| Crystal | Symmetry | Theory | Result |
|---|---|---|---|
| Rh3Pt | I4/mmm | PET-MAD-S 1.6 (machine-learned potential) | conventional cell volume (Z = 2) 113.2 Å³ |
| Sc4AlInN6 | Cmmm | PET-OMat-S+D3(BJ) (machine-learned potential) | cell volume 265.7 Å³; number of formula units Z 2; volume per atom 11.07 Å³ |
| Zr2TaSbN4 | P-6m2 | MACE-MPA-0 (machine-learned potential) | conventional cell volume (8 atoms) 107.1 Å³ |
| platinum (Pt) | - | GFN1-xTB (tight binding) | unit cell volume 69.21 Å³; number of atoms in the cell 4; volume per atom 17.30 Å³ |